First-principles data

Crystal & Symmetry & experiment & Functional & Remark & ΔE_f [eV/atom] \\
\hline
Tl2CrVCl6 & C2/m & - & DFT-r2SCAN & - & -1.43 \\
CsTl & I4/mmm & - & DFT-PBE & - & -0.11 \\
thorium dicarbide (ThC2) & I4/mmm & ThC2 (monoclinic, C2/c): formation enthalpy = -117.2 kJ/mol, or -0.4049 eV/atom (298 K) & DFT-PBEsol & - & -0.23 \\
Zr5Cu3 & P6_3/mcm & - & DFT-r2SCAN & - & -0.04 \\
MnTiO4 & P21/m & - & r2SCAN+U & - & -2.53 \\
Ag3FeOF4 & Pc & - & r2SCAN+U & - & -1.46 \\
tetragonal perovskite rubidium calcium trifluoride & - & - & r2SCAN+rVV10 & - & -3.77 \\
LiMgPdCd & F-43m & - & DFT-PBEsol & - & -0.45 \\
TiFeCoAl & P4/nmm & - & DFT-r2SCAN & - & -0.46 \\
Zr6OsPb2 & Cmcm & - & DFT-r2SCAN & - & -0.24 \\
Cu3TiSe4 & P-43m & - & DFT-r2SCAN & - & -0.64 \\
Rh2O3 & R-3c & Rh2O3 (phase not stated): formation enthalpy = -91.5 kcal/mol (298 K) & DFT-r2SCAN & - & -0.89 \\
niobium monoarsenide (NbAs) & I4_1md & - & DFT (LDA) & doubtful: it includes the strain energy of another functional's geometry & -0.76 \\
Ca3Mn2B10 & P2/m & - & DFT-r2SCAN & - & -0.30 \\
InPb2Sn2 & I4/mmm & - & DFT (LDA) & - & 0.03 \\
CeRuCu & P4/nmm & - & DFT-r2SCAN & - & -0.25 \\